Within hybrid DFT (HSE06), triclinic Ag1 F6 Pb1 [P-1, no. 2] is found to have a largest absolute integrated magnetization in any Ag atomic sphere of 0.65 μB.
Within hybrid DFT (HSE06), monoclinic Ag2 F8 Ga1 Na1 [C2/m, no. 12] is found to have a largest absolute integrated magnetization in any Ag atomic sphere of 0.61 μB and a largest absolute integrated magnetization in any F atomic sphere of 0.14 μB.
Within hybrid DFT (HSE06), trigonal Cl9 Mn2 Sn1 Tl3 [P-3m1, no. 164] is found to have a largest absolute integrated magnetization in any Mn atomic sphere of 4.42 μB.
Within hybrid DFT (HSE06), monoclinic O24 P7 V6 [P2_1/m, no. 11] is found to have a largest absolute integrated magnetization in any V atomic sphere of 2.27 μB.
monoclinic Cu1 F8 In2 [C2/m, no. 12] was studied in hybrid DFT (HSE06), where its largest absolute integrated magnetization in any Cu atomic sphere equals 0.83 μB.
GeTa3(PO4)6 [R3] was studied in hybrid DFT (HSE06), where its largest absolute integrated magnetization in any Ta atomic sphere equals 0.37 μB.